monoclinic hafnium dioxide, In incorporated on the Hf sublattice paired with Sn incorporated on the Hf sublattice / hybrid DFT (HSE06) (remark: the host may rearrange around In_Hf–Sn_Hf(+1); shallow levels aren't counted) / most positive stable charge state: 1 e